Computed values

Cr₂W₃V₂ (R3̄m, #166) was studied in r2SCAN, where its stiffness coefficient c11 equals 365 GPa, its stiffness coefficient c12 equals 142 GPa, its stiffness coefficient c13 equals 145 GPa, its stiffness coefficient c33 equals 280 GPa, its stiffness coefficient c44 equals 132 GPa and its stiffness coefficient c14 equals -24.0 GPa.